1. MnV3Se8 (P63mc): r²SCAN log moment slope with log volume 1.07, hydrostatic bulk modulus 42.6 GPa
2. Ta2Co2AlSb (No. 122), n-type carriers: HSE06+SOC Seebeck coefficient at 600 K (doping 1e+18 per cm³) -669 μV/K, Seebeck coefficient at 600 K (doping 1e+19 per cm³) -471 μV/K, Seebeck coefficient at 600 K (doping 1e+20 per cm³) -277 μV/K, Seebeck coefficient at 600 K (doping 1e+21 per cm³) -112 μV/K